At the Boltzmann equation in PBEsol level, monoclinic LaTaO4 (temperature: 600) shows an average lattice thermal conductivity at 600 K from the Boltzmann transport equation (PBEsol) of 1.84 W/(m K), a smallest eigenvalue of κ_lat (PBEsol, phonon BTE, T = 600 K) of 1.37 W/(m K), a lattice thermal conductivity anisotropy κ_max/κ_min at 600 K (PBEsol, BTE) of 1.82, an average phonon linewidth-to-frequency ratio at 600 K from the Boltzmann transport equation with PBEsol of 6.30 % and an interband tunnelling share of κ_lat at 600 K (Boltzmann equation, PBEsol functional) of 41.00 %.
According to r2SCAN, the 151Eu Mössbauer spectrum of EuPtGe3 (space group I4mm, no. 107) has an isomer shift at Eu nuclei (EuF3 standard) of -11.0 mm/s, a quadrupole coupling eQV_zz at the Eu site of 2.31 mm/s, an electric field gradient Vzz at Eu of 1.84 ×10²¹ V/m² and an EFG asymmetry (Eu) of 0.00.
According to r2SCAN, ordered CuGa0.5Al0.5O2 (space group P-3m1, no. 164) (at 600 kelvin) has a third- to second-order force ratio F3/F2 in percent at classical thermal displacements of 23, a 100 × τ_4ph⁻¹/τ_total⁻¹ for heat-carrying modes of 14 and a coherences' conductivity κC as a percentage of total lattice thermal conductivity of 3.
At the HSE06 level, NiGeTeO6 (space group P-31c, no. 163) shows a largest atom-resolved magnetic moment of 1.77 Bohr magnetons, a net magnetization of 0.00 T and an energy advantage of parallel spin alignment over the best alternative arrangement of -5 meV per magnetic atom.
At the r²SCAN+rVV10 level, the trigonal Ta2C (01-11)/orthorhombic As2SO6 (001) interface shows a shortest nearest-neighbor distance across the interface of 1.92 angstrom and a dipole-induced potential shift at the interface of -0.62 eV.
According to HSE06, N on O's site in Bi2CuSbO6 (space group P21/c) (site 4e at 0.36 0.05 0.23) (remark: further charges may be stable) has an acceptor level (0/-1) above Ev of 0.56 eV and an acceptor level (0/-1) below Ec of 2.32 eV.
At the r2SCAN level, CaAgO2 (space group Cmce, no. 64) shows a G-modulus of 45 GPa and a Young's modulus (Y) of 118 GPa.
According to r2SCAN, a Pt5Ga3(2 2 1) slab (space group Cmmm, no. 65) (PtGa-terminated, with Pt3Ga beneath) has a workfunction of 5.08 eV.
At the r2SCAN level, a Ba2Mg17(11-20) slab (space group R-3m, no. 166) (Ba2Mg5-terminated, with 2 Mg beneath) shows a workfunction of 3.06 eV.
At the r2SCAN level, CaAl4Si2O11 (space group Cc, no. 9) shows an electron DOS effective mass of 0.44 m₀, an effective density of states at the conduction band edge at 300 K of 7.3e+18 cm^-3, an energy of the next conduction band above the lowest one of 0.27 eV, a mh* of 1.9 m₀, a mh* (DOS) of 4.3 m₀ and an effective density of states for holes at T = 300 K of 2.2e+20 cm^-3.
According to r²SCAN+rVV10, Bi3TeCl7 (space group P3m1) has an E above hull of 47 meV atom⁻¹, a crystal binding energy relative to isolated atoms of 2.80 eV/atom, a density of 4.66 g/cc and a DFT+SOC formation energy of -0.945 eV/atom.
According to r²SCAN+rVV10 with HSE06 band edges, rhombohedral AlF3 (0001)/monoclinic Ta2O5 (100) has a valence band step from the substrate to the film of -3.21 eV and a conduction band step from the substrate to the film of 2.85 eV.